We ran DFT-r2SCAN on Tl3ClBr2 (space group P-3m1, #164) and found that its volume of the conventional unit cell is 215.6 Å³, its number of atoms in the cell is 6 and its volume per atom is 35.93 Å³.

When Cs6OS2 (space group P-3m1, #164) is calculated with DFT-r2SCAN, the volume of the unit cell (9 atoms) is 330.1 Å³.